Computed values

## LiNbCoAl (space group F-43m)
PBEsol results
unit cell volume: 204.8 Å³
number of atoms in the cell: 16
volume per atom: 12.80 Å³

## beryllium telluride (space group P-3m1, no. 164)
rev-vdW-DF2 results
conventional cell volume: 93.49 Å³
number of atoms in the cell: 4